Calculated properties

Compound, Space group, System, Theory, Result
triclinic C28H28CdCl2N8, "P-1, no. 2", -, r2SCAN+rVV10, atomic volume 10.0 Å^3/atom
orthorhombic CuSbS, "Pmn21, no. 31", -, r²SCAN, electric field gradient (EFG) Vzz at copper nuclei 1.24 ×10²¹ V/m²; asymmetry parameter η of the Cu EFG tensor 0.20; Cu NQCC (absolute value) 6.58 MHz; highest zero-field quadrupole resonance frequency of the Cu nuclei 3.31 MHz; electric field gradient (EFG) Vzz at antimony nuclei 19.3 ×10²¹ V/m²; asymmetry parameter η of the Sb EFG tensor 0.40
BaMg2ZnGa, I4mm, -, PBEsol, intrinsic resistivity at 300 K 31.0 uOhm cm
orthorhombic VSiC2, "Pmn21, no. 31", constrained to the WSiC2 lattice, LDA, net spin moment 0.00 μ_B/atom
rhombohedral Cs4CaNi3F12, "R-3m, no. 166", -, r2SCAN+U and HSE06, frequency of the strongest IR mode 392 cm⁻¹; intensity of the strongest IR band 1491 km/mol; total infrared intensity 3924 km/mol; maximum polar-mode LO frequency ωLO 478 cm⁻¹
Fm-3m Pd(111) on Pnma IrGe(011), -, -, r2SCAN+rVV10, ideal work of separation (W_sep) 3.27 J/m^2; shortest nearest-neighbor distance across the interface 2.29 Å; contact potential difference Φ(Pd) − Φ(IrGe) 0.519 eV
Zr3VRu4, P4/mmm, -, r²SCAN, ρ × λ (worst axis) 27.4 ×10⁻¹⁶ Ω m²
monoclinic Na2Cu(SO4)2·6H2O, "P21/c, no. 14", -, r2SCAN shifted to the HSE06 gap, refractive index n along [010] at λ = 589 nm 1.47; index of refraction at 589 nm along a principal axis tilted 4° from a 1.47; principal refractive index at 589 nm (axis nearly normal to the ab plane) 1.48